DFT results

We ran DFT-r2SCAN on Au2 C4 Ca1 N4 in P2/m and found that its cell volume is 199.6 Å³ and its number of atoms in the cell is 11.
When Ca2AgAuSb2 in Pmc21 is calculated with DFT-r2SCAN, the volume of the unit cell is 300.8 Å³ and the number of atoms in the cell is 12.
When YZrIn in I4mm is calculated with DFT-PBEsol, the cell volume (6 atoms) is 147.5 Å³ and the volume per atom is 24.58 Å³.
When C2 Ta1 Ti1 in R-3m is calculated with PET-OMAD-S (machine-learned potential), the unit cell volume (hexagonal axes, 12 atoms) is 125.0 Å³.
We ran SevenNet-l3i5 (machine-learned potential) on ordered UNI0.75Cl0.25 in I4mm and found that its conventional cell volume is 607.7 Å³ and its number of atoms in the cell is 24.
When rocksalt scandium monosulphide is calculated with PET-OMAD-S (machine-learned potential), the unit cell volume (8 atoms) is 136.2 Å³.
When C2 Ta1 Zr1 in Pmmn is calculated with DFT (LDA), the unit cell volume is 91.94 Å³ and the number of formula units Z is 2.
When copper(I) orthovanadate (Cu3VO4) in Pmn21 is calculated with r2SCAN+U, the unit cell volume is 177.8 Å³ and the number of formula units Z is 2.
We ran DFT-r2SCAN on NaLiBa2B12Se2 in C2/m and found that its unit-cell volume is 992.9 Å³ and its number of atoms in the cell is 72.
When Fe8 Mo1 in I4/mmm is calculated with DFT-PBEsol, the unit cell volume is 192.8 Å³ and the number of formula units Z is 2.
We ran DFT-r2SCAN on Co14 Mn4 V1 in P-1 and found that its unit cell volume is 438.5 Å³, its number of formula units Z is 2 and its volume per atom is 11.54 Å³.
We ran r2SCAN+rVV10 on Cs2PtTe8Se8 in P-4b2 and found that its cell volume is 1290 Å³ and its number of atoms in the cell is 38.
When fluorite cadmium(II) fluoride in Fm-3m is calculated with DFT (LDA), the unit-cell volume is 148.6 Å³ and the number of formula units Z is 4.
We ran r2SCAN+rVV10 on stannum indium sulfide (In4SnS8) in R3m and found that its cell volume V (hexagonal axes) is 913.0 Å³ and its number of atoms in the cell is 39.
We ran DFT-r2SCAN on Ce3 N6 Pm2 Pr1 in C2/m and found that its volume of the unit cell is 397.2 Å³ and its number of formula units Z is 2.
When titanium (Ti) in Fm-3m is calculated with DFT-PBEsol, the cell volume is 66.30 Å³ and the number of atoms in the cell is 4.